CsDySnBr6 (P312) by r2SCAN+rVV10 → cell volume 367.7 Å³, number of formula units Z 1